formula & space group & system & theory & work function [eV] \\
\hline
MnNi$_{4}$Ge (manganese nickel germanide) & C2/m, monoclinic & (100)-oriented surface, 15.0 Å thick layer & DFT (r2SCAN) & 4.3 \\